DFT results

We ran r²SCAN+rVV10 on 1T-PtS₂ (for T = 300 K) and found that its lattice thermal conductivity along the a axis within a single 100 nm grain is 43 W m⁻¹ K⁻¹, its b-axis lattice thermal conductivity of a single 100 nm grain is 43 W m⁻¹ K⁻¹ and its lattice thermal conductivity along the c axis within a single 100 nm grain is 1.9 W m⁻¹ K⁻¹. We ran r2SCAN on Mg₇Si₈O₂₂(O₂) (C2/m) (for T = 600 K) and found that its median free path of the heat carriers is 3.4 nm, its v_median of heat-carrying phonons is 3.7 km s⁻¹ and its median lifetime of heat-carrying phonons is 0.94 ps. When Pt₂FeAl (I4/mmm) is calculated with r2SCAN, the μ_0M_s is 0.71 T and the spin polarization at the Fermi level is -37 %. When MgBe₂Se₃ (Cc) is calculated with r²SCAN shifted to the HSE06 gap, the refractive index (589 nm, 15° from c) is 2.35, the refractive index along the b axis at 589 nm is 2.35 and the refractive index at 589 nm for light polarized at 33° to a is 2.36. We ran r2SCAN on MgTiO₃ (P-1) (for T = 600 K) and found that its lattice thermal conductivity κ_L is 6.1 W m⁻¹ K⁻¹, its isotope-pure lattice thermal conductivity (LTC) is 6.2 W m⁻¹ K⁻¹, its phonon thermal conductivity κ_ph in grains of size 100 nm is 4.6 W m⁻¹ K⁻¹, its lattice thermal diffusivity α_L is 2.3 mm²/s, its volumetric heat capacity at constant volume is 2.65 MJ/(m³ K) and its heat-capacity-weighted anharmonic linewidth (% of frequency) is 4.4. We ran HSE06 on Cu₃AlO₆ (R3) and found that its calculated minimum direct energy gap is 2.26 eV. We ran r²SCAN+SOC on the ZrAgAl (110) surface (I4mm) (10.7 Å thick layer) and found that its surface energy γ is 1.5 J/m^2. When antimonselite (Sb₂Se₃) is calculated with r²SCAN+rVV10, the lowest zone-centre optic mode frequency (negative when imaginary) is 17.95 cm-1. We ran r2SCAN on the LaErSc₂O₆ (010) surface (Pmc2₁) (remark: 4f levels left out) and found that its surface IP is 5.5 eV. We ran EAM (force field) on Ti₄WCu₃ (P4/mmm) (remark: without LO-TO splitting) and found that its highest Γ-point phonon frequency is 254 cm-1. When Cs₂RbRuO₄ (C2) is calculated with r2SCAN, the Θ_CW is -6.7 K. When the (10-11) surface of Ce3BeCrS7 (P63) (ending in S over Be, half a plane of S, S and Ce) is calculated with r2SCAN, the electron work function is 4.5 eV. We ran r²SCAN+rVV10 shifted to the HSE06 gap on Cs₂TlAs (Amm2) and found that its static index of refraction (electronic only) is 3.00, its ε_inf is 9.01, its refractive index n (λ = 589 nm) is 2.93, its long-wavelength birefringence is 0.929, its birefringence (λ = 589 nm) is 0.887 and its direct absorption onset at α = 1 μm⁻¹ is 0.70 eV. When PdV₂O₆ (C2/c) is calculated with r2SCAN, the G is 18.9 GPa, the Young's modulus E is 51.2 GPa, the ν is 0.36, the density is 4.03 g cm⁻³, the bulk modulus is 49.4 GPa and the universal anisotropy factor A_U is 15. We ran r2SCAN on the Sr₂RhO₅ (100) surface (P2₁/c) and found that its surface energy γ is 0.6 J/m^2. We ran r2SCAN on Y₂ScN₃ (P-3m1) and found that its maximum phonon wavenumber is 604 cm-1, its mean vibrational frequency is 317 cm-1, its Debye temperature from the first moment of the phonon density of states is 608 K, its max. phononic bandgap width is 0 cm-1, its zero-point energy is 59.0 meV per atom and its heat capacity per unit mass at constant volume and 298 K is 0.458 J g⁻¹ K⁻¹.